Computed values

crystal & method & result \\
\hline
orthorhombic Sr$_2$In$_2$O$_5$(100)/tetragonal InGaP$_2$(100) [zincblende (110)] & r2SCAN+rVV10 & shortest distance across 2.06 Å \\
hexagonal TiSe(10-10)/trigonal Te(10-10) & r2SCAN+rVV10 & shortest distance across 2.82 Å; interface dipole -0.65 eV \\
orthorhombic NbB(010)/trigonal Mg$_3$Nb$_6$O$_{11}$(01-12) & r2SCAN+rVV10 & shortest distance across 2.01 Å; interface dipole 1.32 eV \\
I41md NbP(101) on P21/c As2Se3(010) & r2SCAN+rVV10 & shortest distance across 2.36 Å; interface dipole -0.279 eV \\
face-centered cubic Ag(111)/orthorhombic Ag$_3$PSe$_4$(010) & r2SCAN+rVV10 & shortest distance across 2.69 Å; interface dipole -0.391 eV \\
SiO$_2$(100) [I-42d]/skutterudite IrAs$_3$(110) & r2SCAN+rVV10 & shortest distance across 1.78 Å \\
hexagonal WN(0001)/rhombohedral Al$_4$C$_3$(0001) & r2SCAN+rVV10 & shortest distance across 2.28 Å; interface dipole 2.20 eV \\
hexagonal Ru(0001)/trigonal La$_2$O$_3$(0001) & r2SCAN+rVV10 & shortest distance across 2.14 Å; interface dipole 1.84 eV \\